When CaAg5BeAl5Te12 [C2] is calculated with HSEsol, the conventional cell volume (48 atoms) is 1433 Å³.
We ran r2SCAN on CuAu-I GaAlAs2 and found that its volume of the unit cell is 91.32 Å³ and its number of formula units Z is 1.
We ran r2SCAN on Sr2NiPtIn4 [Amm2, no. 38] and found that its cell volume V (Z = 2) is 385.3 Å³ and its volume per atom is 24.08 Å³.
When Pt12SnPb3 [Im-3m, no. 229] is calculated with PBEsol, the unit-cell volume (Z = 2) is 532.8 Å³.
We ran BEEF-vdW on ytterbium phosphate [I4_1/amd, no. 141] and found that its conventional cell volume is 296.4 Å³ and its number of atoms in the cell is 24.
When B1 lead telluride is calculated with LDA, the unit cell volume is 256.6 Å³, the number of atoms in the cell is 8 and the volume per atom is 32.08 Å³.
When PbGe4S2Te3 [Cm, no. 8] is calculated with SevenNet-l3i5 (machine-learned potential), the unit-cell volume (20 atoms) is 542.7 Å³ and the volume per atom is 27.14 Å³.
When orthorhombic chromium vanadate is calculated with r2SCAN+U, the unit cell volume (Z = 4) is 276.2 Å³.
We ran r2SCAN on La2AlSi [Pmc21] and found that its unit cell volume (8 atoms) is 220.7 Å³.
We ran r2SCAN+rVV10 on Ba4RhAu [C2/c, no. 15] and found that its cell volume V is 1046 Å³, its number of atoms in the cell is 24 and its volume per atom is 43.59 Å³.
When TiGe3O8 [C2/m, no. 12] is calculated with rigid-ion Morse (force field), the unit cell volume (24 atoms) is 231.8 Å³.
When Cu2CdI4 [I-42m, no. 121] is calculated with LDA, the cell volume (14 atoms) is 417.7 Å³.